According to r2SCAN meta-GGA, Ga2Se2S in Cc (remark: signs depend on the cell's orientation) has a d31 of -1.7 pC/N, a d32 of -5.1 pC/N, a d33 of 3.7 pC/N and a d35 of -3.2 pC/N.

According to r2SCAN meta-GGA, GeSi7O16 in P3121 has a pressure derivative of the band gap of 72.8 meV/GPa, a calculated derivative of the band gap with respect to ln V of -2.95 eV and an inverse volume compressibility of 40.6 GPa.

At the r2SCAN meta-GGA level, Ni2PdCd4 in I4/mmm shows a theoretical density of 9.791 g cm⁻³, a mean nearest-neighbour distance of 2.707 angstrom, a lattice parameter a of 3.017 angstrom, a lattice parameter c of 25.10 angstrom, a Pd–neighbour distance averaged over the 12 closest atoms of 2.888 angstrom and a Ni–neighbour distance averaged over the 12 closest atoms of 2.799 angstrom.

According to r2SCAN meta-GGA, a neutral copper vacancy in Ni3Cu in Pm-3m (copper-rich environment) has an unrelaxed E_form of 1.68 eV and a change in total magnetic moment of 0.6 Bohr magnetons.

According to r2SCAN+DMFT at 600 K with a fixed double counting, paramagnetic, ScCo4Al8 in I4/mmm (double counting: fixed, bands: r2scan, kelvin: 600) has a band gap of the paramagnetic state from DMFT of 0.0 eV, a m*/m_band (DMFT) of 1.26, a Sommerfeld constant per formula unit calculated within DMFT of 22.2 mJ/(mol K²), a largest long-lived local moment along one axis in paramagnetic DMFT of 0.16 Bohr magnetons and a largest instantaneous local magnetic moment along one axis from DMFT of 1.32 Bohr magnetons.

According to RS-DDH, Rb2LiIrI6 in P-3m1 (under an applied pressure of 1 GPa) has a calculated energy band gap of 3.25 eV.

According to r2SCAN+U shifted to the HSE06 gap, Ba2FeTeO6 in I4/mmm has a static refractive index n(0) of 2.03, a high-frequency dielectric constant ε∞ of 4.12, a refractive index at 589 nm of 2.08, a Δn (long-wavelength limit) of 0.015, a birefringence at a wavelength of 589 nm of 0.017 and a direct absorption onset at α = 1 μm⁻¹ of 3.73 eV.

At the r2SCAN+rVV10 with HSE06 band edges level, the F-43m BeTe(110)/P-4m2 AlGaAs2(100) [zincblende (110)] interface (remark: not checked against measurements) shows a valence band discontinuity ΔEv (positive if higher in the film) of -0.11 eV and a conduction band discontinuity ΔEc (positive if higher in the film) of 0.52 eV.

At the r2SCAN meta-GGA level, Mg3Zn2Al in Fd-3m shows an average partial charge on magnesium by Bader partitioning of 1.29 e, an average partial charge on zinc by Bader partitioning of -2.03 e and an average partial charge on aluminum by Bader partitioning of 0.20 e.

According to r2SCAN meta-GGA, Ru2IrGa3 in P4/mmm has an imaginary dielectric function ε2 (interband only) at 3 eV of 13 and an imaginary dielectric function ε2 (interband only) at 5 eV of 6.5.

At the r2SCAN meta-GGA level, NaPrO2 in I41/amd (at 600 K) shows a 50% thermal conductivity accumulation frequency of 57 cm-1 and a 90% thermal conductivity accumulation frequency of 225 cm-1.

According to DFT-LDA, NbW2Mo in F-43m has a lowest ω_opt(Γ) (< 0 if imaginary) of 180.6 cm-1.

According to r2SCAN meta-GGA, the (210) surface of RbBa2(N3)5 in P2/c (ending in 3 N over 2 N, 3 N and RbBa2N3) has a surface formation energy of 0.28 J m⁻².

At the HSE06 hybrid DFT level, hollandite KIr4O8 in I4/m shows a calculated band gap in one spin channel of 3.07 eV.

According to r2SCAN with HSE06 band edges, iron at the magnesium position in Mg5Se4S in Immm (4i site at (0, 0, 0.2), under the growth conditions most favorable for the defect) has a formation energy with the Fermi level at midgap of 0.58 eV.

According to r2SCAN meta-GGA, ScCo4Ru in F-43m has a per-atom electron population of the occupied Sc(3d) states of 2.0, a normalized first moment of the occupied Sc 3d projected density of states about EF of -2.44 eV, a per-atom electron population of the occupied Co(3d) states of 7.7, a normalized first moment of the occupied Co 3d projected density of states about EF of -2.89 eV, a per-atom electron population of the occupied Ru(4d) states of 7.4 and a normalized first moment of the occupied Ru 4d projected density of states about EF of -2.45 eV.

According to r2SCAN meta-GGA, Sc2AuZn in Pmmn has a mean imaginary part of the interband dielectric function from 800 to 2500 nm of 35.

At the r2SCAN+rVV10 level, R-3m Bi2Te3(0001) covered by Fm-3m Pd(111) (remark: this method failed a lab check: work of separation) shows an ideal work of separation of 1.94 J m⁻².

According to r2SCAN meta-GGA, Sr3Ir2O7 in P2/c has a G-modulus of 53 GPa and a Young's modulus of 143 GPa.

At the r2SCAN+rVV10 level, R-3m CaCN2(01-12) covered by R32 Ni3S2(10-11) shows a d_min (film–substrate) of 1.98 angstrom and an interfacial dipole of 1.13 eV.

At the r2SCAN+D4 level, LiZn3Sb5 in P-43m shows a theoretical density of 5.49 g cm⁻³, an energy above the convex hull of competing phases of 148 meV atom⁻¹ and a density of states at the Fermi energy of 0.16 per eV per atom.

At the DFT (PBEsol) level, Cd2Si2SbPAs2 in C2 shows a formation enthalpy of -0.07 eV atom⁻¹.

At the r2SCAN meta-GGA level, Fe3Ni6H8 in C2/m shows a G-modulus of 43 GPa and a Young's modulus of 109 GPa.

At the PET-OMat-S (machine-learned potential) level, the (110) surface of tin(IV) sulfide (SnS2) in I-42d (10.1 Å thick film) shows a surface formation energy of 0.49 J m⁻².